Simulation summary

Task: estimate the r2SCAN result for Mn2Ga9 intermetallic (space group P2_1/c, #14).
Answer: cell volume V 372.5 Å³ and number of atoms in the cell 22

Q: What does r2SCAN give for the niobium indium sulfide NbIn7S2 (space group P-6m2, #187)?
A: The cell volume V is 242.5 Å³, the number of formula units Z is 1 and the volume per atom is 24.25 Å³.

Task: estimate the PET-MAD-S 1.6 (machine-learned potential) result for AlBSb2 (space group R3m, #160).
Answer: cell volume V (hexagonal axes, 12 atoms) 283.3 Å³

Q: What does PBE give for Na4BrCl3 (space group Pm-3m, #221)?
A: The cell volume V is 192.9 Å³, the number of formula units Z is 1 and the volume per atom is 24.11 Å³.

Task: estimate the HSE06 result for Ba2SrSO6 (space group Fm-3m).
Answer: cell volume V (Z = 4) 542.7 Å³ and volume per atom 13.57 Å³

Q: What does r2SCANh give for KNaLa2AgB3O9 (space group Ima2, #46)?
A: The cell volume V (68 atoms) is 890.1 Å³ and the volume per atom is 13.09 Å³.

Q: What does PBEsol give for ScNb2Mo intermetallic (space group Immm, #71)?
A: The cell volume V (8 atoms) is 142.5 Å³.

Task: estimate the r2SCAN result for Be3Cd4S6Se (space group R3m, #160).
Answer: cell volume V (hexagonal axes) 878.3 Å³ and number of atoms in the cell 42

Task: estimate the MACE-MPA-0 (machine-learned potential) result for AuCo2InSn4 intermetallic (space group P-3m1, #164).
Answer: cell volume V 167.1 Å³, number of formula units Z 1 and volume per atom 20.89 Å³

Q: What does r2SCAN+rVV10 give for the platinum telluride Pt3Te8 (space group R-3, #148)?
A: The cell volume V (hexagonal axes) is 828.0 Å³ and the number of atoms in the cell is 33.

Task: estimate the PBEsol result for CdIn2S4 (space group I-42m).
Answer: cell volume V 350.1 Å³ and number of formula units Z 2

Task: estimate the PET-OMat-S (machine-learned potential) result for Au4Zn3 intermetallic (space group I4/mmm, #139).
Answer: cell volume V (Z = 2) 235.6 Å³ and volume per atom 16.83 Å³

Task: estimate the PBEsol result for the strontium magnesium oxide SrMgO2 (space group R-3m, #166).
Answer: cell volume V (hexagonal axes) 155.1 Å³, number of atoms in the cell 12 and volume per atom 12.93 Å³

Task: estimate the SevenNet-0 (machine-learned potential) result for TiHf5NiPt intermetallic (space group Pmm2, #25).
Answer: cell volume V (8 atoms) 148.8 Å³ and volume per atom 18.60 Å³

Q: What does MACE-MPA-0 (machine-learned potential) give for cubic BiLi3?
A: The cell volume V (Z = 4) is 303.9 Å³.

Task: estimate the PET-OMat-S (machine-learned potential) result for Lu4FeZn3 (space group P4/mmm).
Answer: cell volume V 162.4 Å³ and number of atoms in the cell 8